DFT results

Formula	Symmetry	System	Theory	Remark	Result
wurtzite GaN	P63mc	F on N's site next to Mg on Ga's site	DFT-HSE06	-	Eb (Fermi energy at the valence band edge, > 0 is attractive) 1.36 eV; Eb (Fermi energy at mid-gap, > 0 is attractive) 1.49 eV; Eb (Fermi energy at the conduction band edge, > 0 is attractive) 0.75 eV; Eb (neutral defects, > 0 is attractive) 3.53 eV
TaSeS2	Pnma	-	DFT-r2SCAN	-	unscreened Drude plasma frequency ħω_p 3.36 eV; minimum unscreened plasma energy over polarizations 0.57 eV; lowest plasmon excitation energy 20.48 eV; fraction of incident sunlight absorbed by an opaque specimen 58 %; luminous transmittance T_lum for a 10 nm thin film 57 %; bandwidth of hyperbolic dispersion 1.42 eV
amorphous As38Ge24Te38	-	-	r2SCAN with HSE06's shift	a learned potential made the glass	index of refraction at 1550 nm 4.103
F5 H4 K1	I41/a	missing F atom (v(F)), site 4b at 0 0.25 0.62	r2SCAN with HSE06 band edges	-	(+/-) CTL above the VBM 6.89 eV; (+/-) CTL below the CBM 3.06 eV